| compound | symmetry | system | lab value | theory | remark | result |
|---|---|---|---|---|---|---|
| BaPdS2 | Cmcm | - | - | r2SCAN+rVV10 | - | bulk modulus B0 49 GPa |
| Ca2Ge7O16 | P-4b2 | substitutional Al impurity at the Ge site (AlGe), 4g (0.37, 0.87, 0), in the defect's most favourable growth limit | - | r2SCAN with HSE06 band edges | - | E_form at the VBM (q = -1) 3.38 eV |
| Cu3ZnNi4O12 | Im-3 | - | - | r2SCAN+U | - | magnetic moment at the Ni site 1.00 μ_B; magnetic moment at the O site -0.10 μ_B |
| In7P3As4 | Imm2 | neutral H interstitial defect (H_i), relative to the pure elements, supercell of 28 atoms | - | LDA | doubtful: it includes the strain energy of another functional's geometry | E_form 0.93 eV |
| elpasolite Cs2NaErF6 | - | - | - | r2SCAN | without LO-TO splitting | highest Γ-point phonon frequency 481 1/cm |
| CsAuO | I4/mmm | - | - | r2SCAN+rVV10 | - | linear strain along a (%) per 1% increase in volume 0.34; percent change in lattice parameter c per 1% change in volume 0.32 |
| Ge0.625Cd0.375Se | Pnma | configurationally random alloy | - | r2SCAN+rVV10 | The cell didn't keep the structure that is given, since its atoms moved up to 3.0 Å from their sites and it was strained by 4%, so its values are those of a distorted form | ⟨Ge–Se⟩ bond length 2.53 Å; ⟨Cd–Se⟩ bond length 2.74 Å |
| tetragonal Ba3In2O6(001)/cubic HfO2(111) interface | - | - | - | r2SCAN+rVV10 | - | work of separation 0.95 J/m²; minimum distance across the interface d_min 2.09 Å; potential step due to the interface dipole -2.92 eV |
| Sc2SiO5 | Cmc21 | - | - | PBEsol | - | calculated band gap Eg 4.10 eV |
| BaSrAuP | F-43m | - | - | TM | - | V/N 27.8 Å³/atom |
| MgHgSn2As4 | I-4 | vacant Sn site (VSn), Wyckoff 2d, x = 0, y = 0.5, z = 0.75 | - | r2SCAN+rVV10 with HSE06 band edges | - | zero-phonon line (ZPL) for electron capture at q = +2 0.26 eV; relaxation energy E_rel (electron capture, initial charge +2) 0.50 eV; mean phonon energy ħω for electron capture at q = +2 13 meV; lower bound on the HR factor for electron capture at charge +2 39.6; classical CC-diagram barrier to nonradiative electron trapping by a defect of charge +2 0.03 eV |
| Y2Ni2Pt5Cu | P4/mbm | - | - | r2SCAN | - | principal EFG component Vzz at the Y site -3.30 ×10²¹ V/m²; EFG asymmetry (Y) 0.61; principal EFG component Vzz at the Ni site 0.49 ×10²¹ V/m²; Ni NQCC (absolute value) 1.94 MHz; highest Ni NQR frequency 1.06 MHz |
| rhombohedral Ti8C5(0001)/rocksaline MgMoN2(0001) interface | - | - | - | r2SCAN+rVV10 | - | minimum distance across the interface d_min 2.23 Å; potential step due to the interface dipole 1.91 eV |
| Sr2CuPtO6 | P2_1/c | - | - | r2SCAN+U | - | principal EFG component Vzz at the Sr site -4.96 ×10²¹ V/m²; EFG asymmetry (Sr) 0.23; Sr NQCC (absolute value) 36.6 MHz; highest Sr NQR frequency 6.08 MHz; principal EFG component Vzz at the Cu site 18.1 ×10²¹ V/m²; EFG asymmetry (Cu) 0.10 |
| Y6FeSi2S14 | P3 | - | - | r2SCAN | - | V/N 20.7 Å³/atom |
| Ca3Sn | P6_3/m | (10-10) surface plane, 12.4-Å-thick slab | - | HSE06 | - | electronic density of states near the Fermi level (within about 0.2 eV) 0.320 states/eV per atom |
| InGaAl3Sb5 | Imm2 | - | - | HSE06 | - | calculated band gap Eg 1.30 eV |
| YMgIr | Pnma | - | - | r2SCAN | - | ε1 at 633 nm -1.6; absorptive part ε2 of the complex permittivity for 633 nm light 22 |
| LuAlO3 | Pnma | (100) surface | - | r2SCAN+rVV10 | about 0.6 eV less on a face of like energy | surface electron affinity χ from a semilocal functional 0.35 eV; depth of the valence band maximum below the vacuum level in semilocal DFT 7.15 eV |
| Na2W2O7 | Pnma | - | Na2W2O7 (Cmce): static permittivity 8.1 (ceramic, microwave frequency) | r2SCAN | - | static k value 118.0 |
| Ba2AgN | R3m | - | - | r2SCAN+rVV10 | - | valence-band hole effective mass within the ab plane 0.69 m0; hole effective mass along the c axis 0.80 m0 |
| Y3P2Se | P-3m1 | - | - | r2SCAN | - | bulk modulus B0 87 GPa |
| BaHfSe3 | C222_1 | - | - | r2SCAN+rVV10 | - | g(EF) 0.015 per eV per atom |
| Zr3Au2Zn4 | C2/m | - | - | r2SCAN | - | per-atom electron population of the occupied Zr(4d) states 3.5; centroid of the occupied Zr 4d PDOS (EF = 0) -2.11 eV; per-atom electron population of the occupied Au(5d) states 9.6; centroid of the occupied Au 5d PDOS (EF = 0) -5.30 eV; per-atom electron population of the occupied Zn(3d) states 9.9; centroid of the occupied Zn 3d PDOS (EF = 0) -7.49 eV |
| CrV2O6 | Pc | - | - | r2SCAN+U | - | effective valence band density of states (300 K) 4.5e+20 cm⁻³; VB1–VB2 splitting in the spin channel of the VBM 0.00 eV; energy separation between the spin-up and spin-down valence-band maxima 1.03 eV |
| Li2B2Se5 | C2/c | - | - | r2SCAN | - | bulk modulus B0 46 GPa |
| Nd5As2O10Cl | C2/m | - | - | r2SCAN | - | Bader volume averaged over Nd sites 17.1 Å^3; Bader volume averaged over As sites 14.7 Å^3; Bader volume averaged over O sites 14.4 Å^3; Bader volume averaged over Cl sites 28.9 Å^3 |
| rutile RuO2(110)/monoclinic AlNbO4(110) interface | - | - | - | r2SCAN+rVV10 with HSE06 band edges | this method failed a lab check: a barrier's change between two metals on one substrate | Schottky barrier to the conduction band 2.75 eV; Schottky barrier to the valence band 2.37 eV |
| MgZrCoIn | F-43m | on the lattice of MgZrIrIn | - | LDA | - | hole effective mass (harmonic mean over directions) 1.115 m0; Voigt–Reuss–Hill shear modulus 36.60 GPa; VRH Young's modulus 97.20 GPa; elastic stiffness coefficient c44 46.90 GPa; ν (Hill average) 0.328 |
| LiBaHoTe3 | Cmcm | - | - | r2SCAN+rVV10 shifted to the HSE06 gap | - | n(0) 2.64; ε∞ 6.98; n(589 nm) 2.99; Δn(λ → ∞) 0.087; birefringence at 589 nm 0.288; direct absorption onset at α = 1 μm⁻¹ 2.17 eV |
| LiGeBO4 | I-4 | substitutional Si impurity at the B site (SiB) | - | r2SCAN with HSE06 band edges | - | (-/+) CTL above the VBM 5.12 eV; (-/+) CTL below the CBM 1.66 eV |
| ordered Mg0.4Zn0.6Te | I-4m2 | -0.75% uniaxial strain parallel to [110] | - | PBEsol | - | E_strained − E_unstrained 0.158 meV per atom; uniaxial stress (tension positive) -0.223 GPa |